| Crystal | Symmetry | Method | Result |
|---|---|---|---|
| HfSi5C6 | P3m1 | DFT (PBEsol) | conventional cell volume 134.4 Å³; number of formula units Z 1 |
| Tl2MnSiTe4 | I-42m | DFT (PBEsol) | conventional cell volume 468.5 Å³; number of atoms in the cell 16 |
| monoclinic zirconium titanate | C2/m | DFT (PBEsol) | conventional cell volume (24 atoms) 305.5 Å³; volume per atom 12.73 Å³ |
| monoclinic SiGeS₄ | P2₁ | rVV10 | conventional cell volume 286.7 Å³; number of formula units Z 2 |